Simulation summary

| Crystal | Symmetry | Case | Functional | Remark | Result |
|---|---|---|---|---|---|
| Ba-Na-Y compound BaNa₂Y | P4/mmm | - | LDA | doubtful: it includes the strain energy of another functional's geometry | formation energy 0.3 eV per atom |
| ordered SnS₁.₅Se₀.₅ | P1̄ | - | r2SCAN+D3(BJ) | without LO-TO splitting | highest zone-center phonon 331 cm⁻¹ |
| yttrium iron boride (YFe₂B₂) | I4/mmm | - | r2SCAN + SOC | - | orbital moments (spins along c, Y) -0.001 μB; orbital moments (spins along c, Fe) 0.039 μB; orbital moments (spins along a, Fe) 0.041 μB |
| indium aluminum sulfide (InAlS₃) | - | substitutional P impurity at the S site (P_S) (site 1 of 3) in a sheet, 1 out of 24 | LDA | doubtful | electron affinity 6.0 eV |
| trigonal Te(101̄0) with a WC-type ZrTe(112̄0) overlayer | - | - | r2SCAN+rVV10 | - | shortest distance across 2.78 Å; interface dipole -1.05 eV |
| diamond cubic Si | Fd-3m | Te on Si's site next to interstitial Si | HSE06 | the host may rearrange around Te_Si–Si_i(0) | binding energy (positive if they attract) (Fermi level at the valence band's top) -0.77 eV; binding energy (positive if they attract) (Fermi level at mid-gap) 1.52 eV; binding energy (positive if they attract) (Fermi level at the conduction band's bottom) 2.24 eV; binding energy (positive if they attract) (between neutral defects) 2.29 eV |
| magnesium platinum silicide (MgPtSi) | F4̄3m | - | r2SCAN | - | volume 17 Å³ per atom |
| TiNbN2 | P2/m | neutral Ti vacancy (site 1 of 2), 24-atom cell, from the pure elements | OFR2 | doubtful: it includes the strain energy of another functional's geometry | formation energy 2.4 eV |
| lanthanum nickel arsenide (LaNi₅As₂) | Immm | - | r2SCAN | - | mean Bader charge (La) 1.53 e; mean Bader charge (Ni) -0.08 e; mean Bader charge (As) -0.56 e |
| mercury magnesium cadmium telluride (Hg₂Mg₅CdTe₈) | Pm | - | PET-OMat-S (machine-learned potential) | - | volume 35 Å³ per atom |
| iron phosphide (FeP₃) | P1̄ | - | r2SCAN | - | electron mass (at 11° from the normal to the bc plane) 1.0 m_e; electron mass (at 27° from the normal to the ac plane) 1.7 m_e; electron mass (at 18° from c) 4.0 m_e |
| tungsten selenide (W₃Se₄) | P6₃/m | - | r2SCAN | - | density 9.999 g/cm³; mean distance to the nearest neighbour 2.546 Å; lattice constant a 9.987 Å; lattice constant c 3.335 Å; mean distance from the W site to its 8 nearest neighbours 2.658 Å |
| wolframite-type ScTaO₄ | - | substitutional Zr impurity at the Sc site (Zr_Sc) | HSE06 | - | zero phonon line (hole capture at charge 0) 5.32 eV; relaxation energy (hole capture at charge 0) 0.91 eV; mean phonon energy (hole capture at charge 0) 84 meV; lower bound on the Huang Rhys factor (hole capture at charge 0) 10.9; classical barrier to nonradiative capture (hole capture at charge 0) 5.31 eV; emission peak if radiative (hole capture at charge 0) 4.41 eV |
| scandium zinc aluminum oxide (ScZnAlO₄) | R3m | uniaxial strain ∥ [0001]: -1.2% | PET-OMat-S (machine-learned potential) | - | volume 11 Å³ per atom |
| titanium niobium boride (TiNbB₄) | P6/mmm | - | r2SCAN with the coupling to phonons | - | Sommerfeld coefficient γ in r2SCAN, with any correction for spin-orbit coupling 4.33 mJ/(mol K²) |
| Nb-Ni-Ru compound Nb₆NiRu | Pm3̄ | - | r2SCAN | - | interband ε2 (0.5 eV) 106; interband ε2 (0.75 eV) 74; interband ε2 (1 eV) 76; interband ε2 (1.25 eV) 65; interband ε2 (1.5 eV) 51; interband ε2 (2 eV) 38 |
| monoclinic HfO₂ | P2₁/c | Mg–Si complex (Mg_Hf–Si_Hf) | r2SCAN | the host may rearrange around Mg_Hf–Si_Hf(0) | transition level above valence band (0/-2) 0.82 eV |
| AgGa₅Se₄S₄ | P4̄2m | valence-band holes | r2SCAN + SOC | The undoped crystal's own electrons and holes change the coefficient by 10 μV/K or more up to 10¹⁸ per cm³ at 900 K, and the second set's often at heavier doping and lower temperature too. Those values hang on the gap, and on giving electrons and holes the same relaxation time. r2SCAN usually makes a gap too narrow. HSE06 gives these bands a gap of 1.49 eV | Seebeck coefficient at 900 K (doping 1e+18 per cm³) 507 μV/K; Seebeck coefficient at 900 K (doping 1e+19 per cm³) 522 μV/K; Seebeck coefficient at 900 K (doping 1e+20 per cm³) 326 μV/K; Seebeck coefficient at 900 K (doping 1e+21 per cm³) 133 μV/K |
| BaAuIn2Ga | I4mm | - | r2SCAN | - | reflectance (450 nm) 56 %; reflectance (550 nm) 57 %; reflectance (633 nm) 61 %; reflectance (650 nm) 61 % |
| barium strontium aluminum nitride (BaSr₂Al₂N₄) | Pnna | - | r2SCAN | - | energy above competing phases 15 meV/atom |
| Sr-Ag-Zn compound Sr₃Ag₃Zn | C2/m | - | r2SCAN | - | field gradient Vzz (Zn) 2.38 ×10²¹ V/m²; field gradient's asymmetry (Zn) 0.04; quadrupole coupling size (Zn) 7.01 MHz; highest NQR line (Zn) 2.10 MHz |
| NbRuSb half-Heusler | - | negative charge carriers (e⁻) | r2SCAN + SOC | The undoped crystal's own electrons and holes change the coefficient by 10 μV/K or more up to 10¹⁸ per cm³ at 600 K and up to 10¹⁹ at 900 K, and the second set's often at heavier doping and lower temperature too. Those values hang on the gap, and on giving electrons and holes the same relaxation time. HSE06 gives these bands a gap of 1.00 eV | highest power factor over relaxation time (with a coefficient of at least 100 microvolt per K, 600 K) 20 ×10¹⁰ W/(m K² s) |
| Y6PaO12 | R-3 | - | r2SCAN | - | mean Bader basin volume (Y) 12.5 Å³; mean Bader basin volume (Pa) 15.9 Å³; mean Bader basin volume (O) 14.9 Å³ |
| C15H15BrO3 | P21 | - | r2SCAN+rVV10 shifted to the HSE06 gap | - | refractive index at long wavelengths 1.71; electronic permittivity 2.94; refractive index at 589 nm 1.75; birefringence at long wavelengths 0.215; birefringence at 589 nm 0.250; Abbe number 26 |
| cubic GaAs | - | As–O complex (As_Ga–O_As) | r2SCAN | - | metastable transition level above valence band (0/-1) 0.85 eV |
| ordered Al₀.₅Ga₀.₅Te | Cm | - | LDA | - | volume 29 Å³ per atom |
| AgAsSe₃ | P2₁/c | nonmagnetic calculation | r2SCAN+rVV10 | - | density 5.35 g/cm³; cohesive energy 2.91 eV/atom |
| CsOH·3H2O | P21/c | (100) surface, ending in Cs over O, from the bulk band edges | r2SCAN+rVV10 | - | surface ionization energy 5.8 eV |
| silver antimonide (Ag₃Sb) | Pmmn | - | r2SCAN | - | resistivity times mean free path along worst axis 37.2 ×10⁻¹⁶ Ω m² |
| scandium gold aluminum carbide (Sc₂AuAlC) | P4/mmm | - | r2SCAN | - | resistivity times mean free path along worst axis 13.5 ×10⁻¹⁶ Ω m² |
| Ti-Mo-Pd compound Ti₃Mo₂Pd | P4/mmm | - | r2SCAN | - | unscreened plasma energy of free electrons 4.73 eV; least unscreened plasma energy over polarisations 3.70 eV; lowest plasmon 10.75 eV; plasmonic quality −ε1/ε2 at 633 nm 0.21; sunlight absorbed by an opaque piece 35 %; daylight through a 10 nm film 20 % |
| Ca₂Zn(BO₃)₂ | C2/m | - | r2SCAN | - | mean Bader basin volume (Ca) 11.5 Å³; mean Bader basin volume (Zn) 8.5 Å³; mean Bader basin volume (B) 1.5 Å³; mean Bader basin volume (O) 13.4 Å³ |